Computed values

ordered Mg0.5Hg0.5S (space group P-4m2), [001] axis strained uniaxially by -3% / PBEsol / hole eff. mass (directional harmonic avg.) 0.339 mₑ / arithmetic mean of the Voigt and Reuss shear moduli 16.16 GPa / E_VRH 44.39 GPa / elastic stiffness constant C11 92.22 GPa / elastic stiffness constant C12 41.68 GPa
H2 K1 N1 (space group P21/m) / r2SCAN+rVV10 / formation enthalpy -0.5 eV atom⁻¹; vs experiment: formation enthalpy -28.3 kcal/mol (298 K)
O3-LiCoO2 / r2SCAN / theoretical band gap 1.8 eV
Zr2TiW3 (space group Cmcm) / PBE / net magnetization 0.0 μ_B/atom
Tm-Mg compound TmMg3 (space group Fm-3m) / r2SCAN (remark: 4f moments left out) / net magnetization 0.0 μ_B/atom
lithium aluminum telluride (LiAlTe2) (space group Pna21) / HSE06 / theoretical E_g (direct) 3.29 eV / theoretical E_g (with SOC) 2.86 eV
thorium iridium phosphide (ThIrP) (space group P-6m2) / r2SCAN / theoretical band gap 0.0 eV
beta-KBiS2 / r2SCAN+rVV10 / net magnetization 0.0 μ_B/atom